Computed values

1. NaBaBr3 (Cmcm): a fit to the RPA's screening (on r²SCAN's bands) inverse screening length μ 1.20 Å⁻¹
2. SrCd2As2 (P-3m1): a fit to the RPA's screening (on r²SCAN's bands) inverse screening length μ 1.21 Å⁻¹